DFT results

Within r2SCAN+rVV10, AuAsSe (P2_1/c) is found to have a stiffness matrix element C44 of 7.1 GPa, a stiffness matrix element C55 of 3.9 GPa, a stiffness matrix element C66 of 41.7 GPa, a stiffness matrix element C15 of -0.9 GPa, a stiffness matrix element C25 of -6.1 GPa and a stiffness matrix element C35 of -1.4 GPa. Within r2SCAN meta-GGA, V4GaAlN2 (P-6m2) is found to have a stiffness matrix element C11 of 321 GPa, a stiffness matrix element C12 of 54.3 GPa, a stiffness matrix element C13 of 102 GPa, a stiffness matrix element C33 of 300 GPa and a stiffness matrix element C44 of 133 GPa. Within r2SCAN meta-GGA, Ba4Ta2WO12 (R3m) is found to have a stiffness matrix element C11 of 242 GPa, a stiffness matrix element C12 of 79.1 GPa, a stiffness matrix element C13 of 68.0 GPa, a stiffness matrix element C33 of 185 GPa, a stiffness matrix element C44 of 52.1 GPa and a stiffness matrix element C14 of 15.6 GPa. BiAlO3 (P21/c) was studied in r2SCAN meta-GGA, where its stiffness matrix element C44 equals 44.8 GPa, its stiffness matrix element C55 equals 9.9 GPa, its stiffness matrix element C66 equals 43.1 GPa, its stiffness matrix element C15 equals 11.3 GPa, its stiffness matrix element C25 equals 7.9 GPa and its stiffness matrix element C35 equals 13.4 GPa. SiCH2Cl3 (P21/c) was studied in r2SCAN+rVV10, where its stiffness matrix element C46 equals 1.0 GPa. Within r2SCAN meta-GGA, Hf2Rh3Zn (P-3m1) (remark: elastically unstable) is found to have a stiffness matrix element C11 of 252 GPa, a stiffness matrix element C12 of 191 GPa, a stiffness matrix element C13 of 142 GPa, a stiffness matrix element C33 of 299 GPa, a stiffness matrix element C44 of 0.2 GPa and a stiffness matrix element C14 of 55.6 GPa. Within r2SCAN meta-GGA, Ba3Y2O6 (Pbam) is found to have a stiffness matrix element C11 of 177 GPa, a stiffness matrix element C12 of 57.8 GPa, a stiffness matrix element C13 of 46.1 GPa, a stiffness matrix element C22 of 108 GPa, a stiffness matrix element C23 of 44.3 GPa and a stiffness matrix element C33 of 173 GPa. CaFe3Si2O8(OH) (P21/c) was studied in r2SCAN+U, where its stiffness matrix element C11 equals 189 GPa, its stiffness matrix element C12 equals 88.0 GPa, its stiffness matrix element C13 equals 93.1 GPa, its stiffness matrix element C22 equals 285 GPa, its stiffness matrix element C23 equals 90.1 GPa and its stiffness matrix element C33 equals 234 GPa.